compound	space group	system	functional	result	experimental value
D022 TaAl3	I4/mmm	-	PET-OMAD-S (machine-learned potential)	Hill shear modulus 82.76 GPa; Young's modulus (Voigt–Reuss–Hill average) 202.6 GPa; elastic stiffness constant C11 209.3 GPa; elastic stiffness constant C12 114.3 GPa; elastic stiffness constant C13 46.53 GPa; elastic stiffness constant C33 269.3 GPa	-
antifluorite Na2Se	Fm-3m	-	DFT-PBEsol	Hill shear modulus 15.22 GPa; Young's modulus (Voigt–Reuss–Hill average) 38.00 GPa; elastic stiffness constant C11 45.73 GPa; elastic stiffness constant C12 14.81 GPa; elastic stiffness constant C44 15.07 GPa	-
hexagonal MoB2	No. 194	-	PET-OMAD-S (machine-learned potential)	Hill shear modulus 200.4 GPa; Young's modulus (Voigt–Reuss–Hill average) 482.6 GPa; elastic stiffness constant C11 480.4 GPa; elastic stiffness constant C12 161.9 GPa; elastic stiffness constant C13 104.5 GPa; elastic stiffness constant C33 777.3 GPa	MoB2 (phase not stated): Young's modulus 569 GPa
tetragonal KLiTe	No. 129	-	PET-OMAD-S (machine-learned potential)	Hill shear modulus 12.13 GPa; Young's modulus (Voigt–Reuss–Hill average) 30.15 GPa; elastic stiffness constant C11 38.79 GPa; elastic stiffness constant C12 7.95 GPa; elastic stiffness constant C13 13.34 GPa; elastic stiffness constant C33 29.29 GPa	-
cubic InTe	No. 225	-	PET-OMAD-S (machine-learned potential)	Hill shear modulus 17.02 GPa; Young's modulus (Voigt–Reuss–Hill average) 45.39 GPa; elastic stiffness constant C11 77.65 GPa; elastic stiffness constant C12 29.17 GPa; elastic stiffness constant C44 13.39 GPa; Poisson's ratio (Hill) 0.333	-
wurtzite ZnTe	-	-	DFT-PBEsol	Hill shear modulus 23.71 GPa; Young's modulus (Voigt–Reuss–Hill average) 61.49 GPa; elastic stiffness constant C11 84.51 GPa; elastic stiffness constant C12 37.61 GPa; elastic stiffness constant C13 27.29 GPa; elastic stiffness constant C33 99.83 GPa	ZnTe (F-43m): shear modulus 23.5 GPa, Young's modulus 60 GPa (polycrystal, 298 K)
rock-salt ScSb	No. 225	-	DFT-PBEsol	Hill shear modulus 38.03 GPa; Young's modulus (Voigt–Reuss–Hill average) 96.96 GPa; elastic stiffness constant C11 168.7 GPa; elastic stiffness constant C12 23.31 GPa; elastic stiffness constant C44 23.89 GPa; maximum phonon frequency at Γ (simulation cell) 220.9 cm⁻¹	-
half-Heusler TiCoAs	No. 216	-	PET-OMat-S+D3(BJ) (machine-learned potential)	Hill shear modulus 90.84 GPa; Young's modulus (Voigt–Reuss–Hill average) 232.2 GPa; elastic stiffness constant C11 288.7 GPa; elastic stiffness constant C12 117.0 GPa; elastic stiffness constant C44 94.34 GPa; Poisson's ratio (Hill) 0.278	-
SrIr2	Fd-3m	-	PET-OMAD-S (machine-learned potential)	Hill shear modulus 54.41 GPa; Young's modulus (Voigt–Reuss–Hill average) 146.3 GPa; elastic stiffness constant C11 222.7 GPa; elastic stiffness constant C12 123.5 GPa; elastic stiffness constant C44 57.88 GPa; Poisson's ratio (Hill) 0.344	-
orthorhombic MnCoPtPd	No. 47	-	MACE-MPA-0 (machine-learned potential)	Hill shear modulus 80.62 GPa; Young's modulus (Voigt–Reuss–Hill average) 209.9 GPa; Poisson's ratio (Hill) 0.302; longitudinal acoustic velocity (polycrystalline average) 4.822 km s⁻¹; polycrystalline shear wave velocity 2.570 km s⁻¹; θ_D from elastic constants 353.6 K	-
KHgAs	P63/mmc	-	DFT-PBEsol	Hill shear modulus 16.88 GPa; Young's modulus (Voigt–Reuss–Hill average) 42.49 GPa; elastic stiffness constant C11 86.39 GPa; elastic stiffness constant C12 41.29 GPa; elastic stiffness constant C13 9.09 GPa; elastic stiffness constant C33 28.00 GPa	-
zinc-blende CdSe	-	P = 1 GPa	DFT-PBEsol	Hill shear modulus 14.73 GPa; Young's modulus (Voigt–Reuss–Hill average) 40.67 GPa; elastic stiffness constant C11 67.72 GPa; elastic stiffness constant C12 51.32 GPa; elastic stiffness constant C44 21.79 GPa	CdSe (F-43m): Young's modulus 53 GPa (film, on GaSb (211)B substrate, nanoindentation); CdSe (P63mc) at ambient pressure: shear modulus 15.3 GPa